Calculated properties

| compound | space group | functional | Cr–Pt nearest-neighbor distance [Å] | Pt–Cu nearest-neighbor distance [Å] | smallest platinum–platinum separation d_min [Å] |
|---|---|---|---|---|---|
| CuPt6Cr | No. 123 | r²SCAN | 2.74 | 2.74 | 2.74 |